Computed values

Task: estimate the MACE-MPA-0 (machine-learned potential) result for La2ScAl3O9 [Cmmm].
Answer: cell volume V 318.4 Å³ and number of atoms in the cell 30

Task: estimate the DFT (r2SCAN) result for In4HgS3 [P2/c, #13].
Answer: unit cell volume 379.3 Å³ and number of atoms in the cell 16

Q: What does r2SCAN+SOC give for CsBaIrH6 [F-43m, #216]?
A: The unit cell volume is 587.2 Å³ and the number of atoms in the cell is 36.

Q: What does DFT (r2SCAN) give for TiSi4C5 [I-4m2]?
A: The unit cell volume (20 atoms) is 217.7 Å³.

Task: estimate the DFT (r2SCAN) result for Ca2ZnGe [P2_1/m, #11].
Answer: unit-cell volume (8 atoms) 199.8 Å³ and volume per atom 24.97 Å³

Task: estimate the DFT (r2SCAN) result for Ni2CoS4 [Imma, #74].
Answer: volume of the conventional unit cell 407.4 Å³, number of formula units Z 4 and volume per atom 14.55 Å³

Q: What does PET-OMat (a learned potential that was trained on PBE), at its own relaxed structure and not DFT's give for CaAl4O7 [C2/c, #15]?
A: The unit cell volume is 613.4 Å³, the number of atoms in the cell is 48 and the volume per atom is 12.78 Å³.

Q: What does PET-MAD-S 1.6 (machine-learned potential) give for In5Sn [R32, #155]?
A: The cell volume V (hexagonal axes) is 472.9 Å³ and the number of atoms in the cell is 18.

Task: estimate the DFT (r2SCAN) result for LiTa5O13 [Pmc2_1, #26].
Answer: cell volume V 444.2 Å³ and number of atoms in the cell 38

Task: estimate the PET-OMat-S (machine-learned potential) result for In2Ga4P3As3 [P1].
Answer: unit cell volume 288.9 Å³, number of atoms in the cell 12 and volume per atom 24.07 Å³

Q: What does DFT (r2SCAN) give for CsK4CuO2Se [P4/mmm]?
A: The unit cell volume (Z = 1) is 261.9 Å³.

Task: estimate the PBEsol+D3 result for In2NP [P-4m2].
Answer: conventional cell volume (Z = 1) 78.56 Å³ and volume per atom 19.64 Å³